Formula	Symmetry	System	Method	Result
orthorhombic BaO₃Si	-	substitutional selenium on the oxygen site (site 2 of 3), substitution level 1/24	MACE-MPA-0+D3(BJ) (machine-learned potential)	substitution energy 3.76 eV
InTi₇	Fm3̄m, #225	-	MS-B86bl	formation energy per atom -0.03 eV/atom
LaRh6Si4	P-6m2	-	r²SCAN	mean net atomic charge of La from Bader analysis 1.57 e; mean net atomic charge of Rh from Bader analysis -0.67 e; mean net atomic charge of Si from Bader analysis 0.61 e
MgMn2Si4O12	C2	-	r2SCAN + spin-orbit coupling	MAE density 1.10 MJ/m³; magnetic anisotropy energy (MAE) 0.71 meV per magnetic atom